DFT results

Hf₄TaOs₅ [P4/mmm, no. 123] by r2SCAN => unit-cell volume (Z = 1) 168.1 Å³